Calculated properties

Calculations on Ca₃MnZr₄F₂₄ (calcium manganese zirconium fluoride) (Pm3̄m) with r²SCAN (remark: the magnetic order is undecided) yield a total spin moment of 5.00 μB per formula unit.
With r²SCAN, we obtain for BaNbNiAs2 (I-4m2) a total magnetic moment per formula unit of 0.00 μB.